{"formula": "Tb₃ReB₇", "sg": "Cmcm, no. 63", "xc": "DFT-r2SCAN", "cell volume per atom [Å³ per atom]": 12}
{"formula": "NaEu₂O₃", "sg": "Immm, no. 71", "xc": "DFT-r2SCAN", "cell volume per atom [Å³ per atom]": 15}
{"formula": "ZnAu₃GaSe₄", "sg": "P1, no. 1", "xc": "r²SCAN+rVV10", "cell volume per atom [Å³ per atom]": 24}
{"formula": "Ba₂SrSc₂O₆", "sg": "I4/mmm, no. 139", "xc": "DFT-r2SCAN", "cell volume per atom [Å³ per atom]": 16}
{"formula": "HfTaCd", "sg": "P4/nmm, no. 129", "xc": "HSE12", "cell volume per atom [Å³ per atom]": 21}
{"formula": "HfNbAu6", "sg": "C2/m", "xc": "DFT-r2SCAN", "cell volume per atom [Å³ per atom]": 18}
{"formula": "CaHfO", "sg": "Cm, no. 8", "xc": "DFT-r2SCAN", "cell volume per atom [Å³ per atom]": 17}
{"formula": "monoclinic Ba₂BiTaO₆", "case": "+1.5% (010) biaxial strain", "xc": "DFT-HSE06", "cell volume per atom [Å³ per atom]": 16}